C18H48GeSi4 (space group R3) by r²SCAN+rVV10 shifted to the HSE06 gap → refractive index at long wavelengths 1.67, electronic permittivity 2.80, refractive index at 589 nm 1.70, birefringence at long wavelengths 0.001, birefringence at 589 nm 0.001, Abbe number 38
monoclinic NaTiO2 (space group C2/m, #12) by r²SCAN+U shifted to the HSE06 gap → refractive index at long wavelengths 1.99, electronic permittivity 3.95, refractive index at 589 nm 2.11, birefringence at long wavelengths 0.207, birefringence at 589 nm 0.376, onset of direct absorption at 1 per μm 2.44 eV